According to r2SCAN meta-GGA, LaZnZr2N4 (space group Cmcm) has an imaginary dielectric function ε2 (interband only) at 3 eV of 2.0 and an imaginary dielectric function ε2 (interband only) at 5 eV of 6.8.
According to r2SCAN meta-GGA, Ti3Ni4Zn (space group R-3m) has an imaginary dielectric function ε2 (interband only) at 3 eV of 20 and an imaginary dielectric function ε2 (interband only) at 5 eV of 7.3.